Simulation summary

At the DFT-r2SCAN level, calcium magnesium telluride (CaMgTe2) (space group R-3m, No. 166) shows an entropy at 298.15 K of 159.56 J/(mol K). According to DFT-r2SCAN, O4 Sb1 Sc1 (space group P21/c, No. 14) has a constant-volume heat capacity (Cv, 50 K) of 10.2 J/(mol K), a constant-volume heat capacity (Cv, 100 K) of 37.8 J/(mol K), a constant-volume heat capacity (Cv, 200 K) of 83.4 J/(mol K), a constant-volume heat capacity (Cv, 298 K) of 109.8 J/(mol K), a constant-volume heat capacity (Cv, 600 K) of 136.8 J/(mol K) and a constant-volume heat capacity (Cv, 1000 K) of 144.6 J/(mol K). According to r2SCAN+rVV10, harmonic, at constant volume, copper mercury aluminum telluride (CuHg2AlTe4) (space group I-4, No. 82) (element: Hg) has a harmonic heat capacity C_V at 298 K (r2SCAN) of 192.0 J/(mol K). At the DFT-r2SCAN level, hafnium rhodium carbide (Hf2Rh6C) (space group Fm-3m, No. 225) shows an energy above the convex hull of 0.0 meV per atom, a cohesive energy of the solid of 6.65 eV atom⁻¹, a total density of states (TDOS) at E_F of 0.69 per eV per atom, a bare Sommerfeld coefficient of 14.67 mJ/(mol K²), a calculated density of 12.93 g/cm^3 and a heat of formation with spin-orbit effects included of -0.757 eV atom⁻¹. According to PBEsol+DMFT, V2Si (space group I4/mcm) has an electronic specific-heat coefficient γ of 10.086 mJ/(mol K²). At the DFT-r2SCAN level, ScMgGa (space group P63/mmc) shows an energy above the convex hull of 0.0 meV per atom, a cohesive energy of the solid of 3.34 eV atom⁻¹, a total density of states (TDOS) at E_F of 0.17 per eV per atom, a bare Sommerfeld coefficient of 1.20 mJ/(mol K²) and a calculated density of 4.01 g/cm^3. According to r2SCAN+rVV10, potassium lanthanum telluride (KLaTe2) (space group R-3m, No. 166) has a vibrational entropy at 50 K of 32.8 J/(mol K), a vibrational entropy at 100 K of 82.4 J/(mol K), a vibrational entropy at 200 K of 145.2 J/(mol K), a vibrational entropy at 298 K of 184.0 J/(mol K), a vibrational entropy at 600 K of 253.2 J/(mol K) and a vibrational entropy at 1000 K of 304.0 J/(mol K). At the r2SCAN, quasi-harmonic to first order, at constant pressure, with the electrons' part, if any level, Be2 La2 O7 Si1 (space group P-421m, No. 113) shows a r2SCAN isobaric heat capacity at 300 K of 208 J/(mol K). According to r2SCAN+rVV10, amorphous As14Te74Se12 (remark: a learned potential made the glass) has a vibrational entropy S_vib at 300 K of 5.99 k_B per atom and a ZPVE of 18.3 meV per atom. According to DFT-r2SCAN, the Nb-Mn-Fe compound Nb5Mn4Fe (space group P4/mmm, No. 123) has a cohesive energy of the solid of 4.94 eV atom⁻¹, a total density of states (TDOS) at E_F of 0.51 per eV per atom, a bare Sommerfeld coefficient of 11.9 mJ/(mol K²) and a calculated density of 8.61 g/cm^3. According to DFT-r2SCAN, the Nb-W-Mo compound NbWMo2 (space group P4/mmm, No. 123) has an entropy at 298.15 K of 117.80 J/(mol K). At the DFT-r2SCAN level, iridium platinum germanide (IrPtGe2) (space group Pmc21, No. 26) shows an energy above the convex hull of 0.0 meV per atom, a cohesive energy of the solid of 5.60 eV atom⁻¹, a total density of states (TDOS) at E_F of 0.14 per eV per atom, a bare Sommerfeld coefficient of 1.32 mJ/(mol K²), a calculated density of 13.86 g/cm^3 and a heat of formation with spin-orbit effects included of -0.428 eV atom⁻¹. At the DFT-r2SCAN level, the Hf-Fe-Zn compound Hf4FeZn (space group P4/mcc, No. 124) shows an energy above the convex hull of 83 meV per atom, a cohesive energy of the solid of 5.35 eV atom⁻¹, a total density of states (TDOS) at E_F of 0.93 per eV per atom, a bare Sommerfeld coefficient of 13.14 mJ/(mol K²), a calculated density of 12.19 g/cm^3 and a heat of formation with spin-orbit effects included of -0.088 eV atom⁻¹. According to r2SCAN, harmonic, Y2Ga3Si (space group Pmm2) has an ω_upper/ω_lower of the lowest phonon gap (r2SCAN, 1 if none) of 1.13, a r2SCAN zero-point vibrational energy of 32.3 meV per atom and a S_vib(298 K, r2SCAN) of 201.6 J/(mol K). At the DFT-r2SCAN level, the Mo-Ni-Pd compound MoNi4Pd (space group F-43m, No. 216) shows an energy above the convex hull of 24 meV per atom, a cohesive energy of the solid of 4.75 eV atom⁻¹, a total density of states (TDOS) at E_F of 0.79 per eV per atom, a bare Sommerfeld coefficient of 11.22 mJ/(mol K²) and a calculated density of 10.22 g/cm^3. At the DFT-r2SCAN level, sodium cerium rhodium selenide (Na3CeRh2Se6) (space group C2/m, No. 12) shows an energy above the convex hull of 78 meV per atom, a cohesive energy of the solid of 3.92 eV atom⁻¹, a total density of states (TDOS) at E_F of 0.31 per eV per atom, a bare Sommerfeld coefficient of 8.6 mJ/(mol K²) and a calculated density of 5.48 g/cm^3. According to DFT-r2SCAN, scandium iridium germanide (ScIr4Ge2) (space group P42/mnm, No. 136) has an energy above the convex hull of 148 meV per atom, a cohesive energy of the solid of 6.22 eV atom⁻¹, a total density of states (TDOS) at E_F of 0.46 per eV per atom, a bare Sommerfeld coefficient of 7.63 mJ/(mol K²), a calculated density of 14.23 g/cm^3 and a heat of formation with spin-orbit effects included of -0.456 eV atom⁻¹. According to DFT-PBEsol, the Mg-Pd-Ga compound MgPd2Ga (space group Fm-3m, No. 225) has a softest optical mode frequency at q = 0 (negative if unstable) of 119.7 cm⁻¹, an average linear thermal expansion coefficient at 300 K of 15.29 10⁻⁶/K, a thermodynamic Grüneisen parameter γ_th at 300 K of 2.380, a heat capacity at constant pressure (300 K) of 98.24 J/(mol K) and an entropy at 298.15 K of 144.12 J/(mol K). At the DFT-r2SCAN level, the Zr-Ni-Ir-Al compound Zr3Ni2IrAl3 (space group P-62m, No. 189) shows an energy above the convex hull of 46 meV per atom, a cohesive energy of the solid of 5.67 eV atom⁻¹, a total density of states (TDOS) at E_F of 0.65 per eV per atom, a bare Sommerfeld coefficient of 13.77 mJ/(mol K²), a calculated density of 7.43 g/cm^3 and a heat of formation with spin-orbit effects included of -0.750 eV atom⁻¹. According to DFT-r2SCAN, Y3TaO7 (space group P-1) has a vibrational entropy at 50 K of 14 J/(mol K), a vibrational entropy at 100 K of 55 J/(mol K), a vibrational entropy at 200 K of 147 J/(mol K), a vibrational entropy at 298 K of 226 J/(mol K), a vibrational entropy at 600 K of 393 J/(mol K) and a vibrational entropy at 1000 K of 527 J/(mol K). At the DFT-r2SCAN level, Co3RuAl4 (space group P4/mmm) shows an energy above the convex hull of 16 meV per atom, a cohesive energy of the solid of 4.93 eV atom⁻¹, a total density of states (TDOS) at E_F of 0.24 per eV per atom, a bare Sommerfeld coefficient of 4.56 mJ/(mol K²) and a calculated density of 6.72 g/cm^3. At the DFT-r2SCAN level, In2Te5 (space group I4/m) shows a softest optical mode frequency at q = 0 (negative if unstable) of 45.82 cm⁻¹, an average linear thermal expansion coefficient at 300 K of 12.41 10⁻⁶/K, a linear thermal expansion coefficient perpendicular to the c axis at 300 K of 13.25 10⁻⁶/K, a linear expansion coefficient α_∥c at 300 K of 10.72 10⁻⁶/K, a thermodynamic Grüneisen parameter γ_th at 300 K of 0.536 and a heat capacity at constant pressure (300 K) of 171.71 J/(mol K). At the r2SCAN+rVV10 level, Ag2HgSnTe2S2 (space group Fmm2) shows an energy above the convex hull of 80 meV per atom, a cohesive energy of the solid of 2.90 eV atom⁻¹, a total density of states (TDOS) at E_F of 0.015 per eV per atom, a bare Sommerfeld coefficient of 0.32 mJ/(mol K²), a calculated density of 6.21 g/cm^3 and a heat of formation with spin-orbit effects included of -0.186 eV atom⁻¹. At the PBEsol+DMFT level, niobium nitride (Nb3N) (space group R-3c, No. 167) shows an electronic specific-heat coefficient γ of 7.592 mJ/(mol K²).